Task: estimate the DFT (r2SCAN) result for cubic SnCu6O8 (Fm-3m).
Answer: shear modulus 41.5 GPa, Young's modulus 114 GPa, Poisson ratio 0.37, density 5.46 g/cm³, hydrostatic bulk modulus 150 GPa and universal anisotropy index 0.04